Computed values

[r2SCAN meta-GGA] BaRhAl9 in P63/mmc: width of the hyperbolic region = 0.00 eV, mean ε2 over 800–2500 nm (interband only, no Drude term) = 49
[r2SCAN meta-GGA] Zn2In3Ga4 in C2/m: width of the hyperbolic region = 0.00 eV, mean ε2 over 800–2500 nm (interband only, no Drude term) = 97
[r2SCAN meta-GGA] Y2CoIrSi4 in Amm2: width of the hyperbolic region = 0.00 eV, mean ε2 over 800–2500 nm (interband only, no Drude term) = 29
[r2SCAN meta-GGA] Ca2N2Br in C2/c: width of the hyperbolic region = 1.67 eV, mean ε2 over 800–2500 nm (interband only, no Drude term) = 1.4
[r2SCAN meta-GGA] Mg5CuGa4 in P4/mmm: width of the hyperbolic region = 0.00 eV, mean ε2 over 800–2500 nm (interband only, no Drude term) = 45
[r2SCAN meta-GGA] SrPdZn in Pnma: width of the hyperbolic region = 0.00 eV, mean ε2 over 800–2500 nm (interband only, no Drude term) = 29
[r2SCAN meta-GGA] SrAg6Sn6 in Immm: width of the hyperbolic region = 0.00 eV, mean ε2 over 800–2500 nm (interband only, no Drude term) = 54
[r2SCAN meta-GGA] Ca5MgCu4 in C2/m: width of the hyperbolic region = 0.00 eV, mean ε2 over 800–2500 nm (interband only, no Drude term) = 32
[r2SCAN meta-GGA] Au4BiSb in Amm2: width of the hyperbolic region = 0.00 eV, mean ε2 over 800–2500 nm (interband only, no Drude term) = 44
[r2SCAN meta-GGA] Sc2RhZn16 in R3m: width of the hyperbolic region = 0.00 eV, mean ε2 over 800–2500 nm (interband only, no Drude term) = 55
[r2SCAN meta-GGA] Sc6Pt5In in Cmmm: width of the hyperbolic region = 0.00 eV, mean ε2 over 800–2500 nm (interband only, no Drude term) = 28
[r2SCAN meta-GGA] Ca2Pd3Pt in R-3m: width of the hyperbolic region = 0.00 eV, mean ε2 over 800–2500 nm (interband only, no Drude term) = 36
[r2SCAN meta-GGA] Sc3Ni8Ge in R3m: width of the hyperbolic region = 0.00 eV, mean ε2 over 800–2500 nm (interband only, no Drude term) = 44
[r2SCAN meta-GGA] Mg4Rh2Cu in R-3m: width of the hyperbolic region = 0.00 eV, mean ε2 over 800–2500 nm (interband only, no Drude term) = 40
[r2SCAN meta-GGA] Mg2Zr in C2/m: width of the hyperbolic region = 0.00 eV, mean ε2 over 800–2500 nm (interband only, no Drude term) = 42
[r2SCAN meta-GGA] ErNi2B2 in C2/c: width of the hyperbolic region = 0.00 eV, mean ε2 over 800–2500 nm (interband only, no Drude term) = 33
[r2SCAN meta-GGA] Y4GePSe2 in P2/m: width of the hyperbolic region = 0.00 eV, mean ε2 over 800–2500 nm (interband only, no Drude term) = 2.1
[r2SCAN meta-GGA] ScHfPd2 in P4/mmm: width of the hyperbolic region = 0.00 eV, mean ε2 over 800–2500 nm (interband only, no Drude term) = 18